Calculated properties

Calculations on tetragonal WCo5Al4 (#123) with GGA-PBEsol yield a unit cell volume (10 atoms) of 114.9 Å³ and a volume per atom of 11.49 Å³.
Calculations on orthorhombic Ca3GaP3 (#62) with r2SCAN+rVV10 yield a unit cell volume of 629.2 Å³, a number of formula units Z of 4 and a volume per atom of 22.47 Å³.
Calculations on tetragonal FePdAl2 (#123) with SevenNet-0 (machine-learned potential) yield a unit cell volume (Z = 1) of 51.90 Å³ and a volume per atom of 12.97 Å³.
With GGA-PBEsol, we obtain for orthorhombic ordered PdGe0.5Si0.5 (#31) a unit cell volume of 121.5 Å³, a number of atoms in the cell of 8 and a volume per atom of 15.18 Å³.
With r2SCAN meta-GGA, we obtain for monoclinic CsGaS3 (#14) a unit cell volume (Z = 4) of 596.4 Å³.
With PET-MAD-S 1.6 (machine-learned potential), we obtain for trigonal CGe13Si2 (#156) a unit cell volume (16 atoms) of 338.3 Å³.
With r2SCAN+D4, we obtain for hexagonal Gd5Si3 (#193) a unit cell volume (Z = 2) of 405.0 Å³ and a volume per atom of 25.31 Å³.
With DFT-LDA, we obtain for stishovite (silica) a unit cell volume of 45.63 Å³ and a number of formula units Z of 2.